DFT results

Calculations on MnIrS3 (manganese iridium sulfide) (R-3) with r2SCAN meta-GGA yield a states at Fermi level with spin-orbit coupling of 0.31 per eV per atom and a cohesive energy with spin-orbit coupling of 4.34 eV/atom. Calculations on HfZr2Ge2 (hafnium zirconium germanide) (P4/mbm) with r2SCAN meta-GGA yield a states at Fermi level with spin-orbit coupling of 0.73 per eV per atom. Calculations on the Ag-Au-Sn compound Ag3Au4Sn2 (P-1) with r2SCAN meta-GGA yield a states at Fermi level with spin-orbit coupling of 0.23 per eV per atom. Calculations on VFeRuPt (Pmmm) with r2SCAN meta-GGA yield a states at Fermi level with spin-orbit coupling of 0.70 per eV per atom and a cohesive energy with spin-orbit coupling of 5.46 eV/atom. Calculations on the Ti-Ir-Pd compound Ti2IrPd (P4/mmm) with r2SCAN meta-GGA yield a states at Fermi level with spin-orbit coupling of 0.86 per eV per atom. With r2SCAN meta-GGA, we obtain for Sc3Hf5N8 (R-3m) a states at Fermi level with spin-orbit coupling of 0.23 per eV per atom and a cohesive energy with spin-orbit coupling of 7.09 eV/atom. Calculations on Ca2Ir4Ge3As (P-4m2) with r2SCAN meta-GGA yield a states at Fermi level with spin-orbit coupling of 0.39 per eV per atom. With r2SCAN meta-GGA, we obtain for LaY2Pt2AgIn3 (Amm2) a states at Fermi level with spin-orbit coupling of 0.46 per eV per atom. Calculations on the Pd-Pt-Cu compound PdPt3Cu6 (P2_1/m) with r2SCAN meta-GGA yield a states at Fermi level with spin-orbit coupling of 0.48 per eV per atom. With r2SCAN meta-GGA, we obtain for the Sc-Hf-Co compound ScHf2Co2 (P4/mbm) a states at Fermi level with spin-orbit coupling of 0.94 per eV per atom and a cohesive energy with spin-orbit coupling of 5.24 eV/atom. Calculations on the Sr-Hf-Ir-Al compound SrHfIr2Al (I-4m2) with r2SCAN meta-GGA yield a states at Fermi level with spin-orbit coupling of 0.52 per eV per atom. Calculations on CuSbSe (P2_13) with r2SCAN meta-GGA yield a states at Fermi level with spin-orbit coupling of 0.52 per eV per atom. With r2SCAN meta-GGA, we obtain for the Sr-Ca-Au compound SrCa2Au3 (P4/mmm) a states at Fermi level with spin-orbit coupling of 0.64 per eV per atom. Calculations on Ba2RhPtN (P4/mmm) with r²SCAN+rVV10 yield a states at Fermi level with spin-orbit coupling of 0.12 per eV per atom. With r2SCAN meta-GGA, we obtain for TaFeCoSn (F-43m) a states at Fermi level with spin-orbit coupling of 0.24 per eV per atom. With r2SCAN meta-GGA, we obtain for Sr5Ca2Sn3N2 (Cmmm) a states at Fermi level with spin-orbit coupling of 0.18 per eV per atom. Calculations on Mg2CdOsO6 (magnesium cadmium osmium oxide) (R3) with r2SCAN meta-GGA yield a states at Fermi level with spin-orbit coupling of 0.32 per eV per atom. With r²SCAN+rVV10, we obtain for Y3SbAs2 (Immm) a states at Fermi level with spin-orbit coupling of 0.10 per eV per atom. Calculations on Ni9GaSn2 (P4/mmm) with r2SCAN meta-GGA yield a states at Fermi level with spin-orbit coupling of 0.49 per eV per atom. With r²SCAN+rVV10, we obtain for CoNb3Te8 (cobalt niobium telluride) (P-6m2) a states at Fermi level with spin-orbit coupling of 0.53 per eV per atom. With r2SCAN meta-GGA, we obtain for AcCH (C2/m) a states at Fermi level with spin-orbit coupling of 0.30 per eV per atom. With r2SCAN meta-GGA, we obtain for the Ba-Au-Ga-Sn compound Ba2Au4Ga3Sn (P-4m2) a states at Fermi level with spin-orbit coupling of 0.57 per eV per atom. Calculations on the Mg-Pt-Ga compound Mg3Pt2Ga (Ibam) with r2SCAN meta-GGA yield a states at Fermi level with spin-orbit coupling of 0.39 per eV per atom. With r2SCAN meta-GGA, we obtain for Ir2InB2 (I4/mmm) a states at Fermi level with spin-orbit coupling of 0.39 per eV per atom.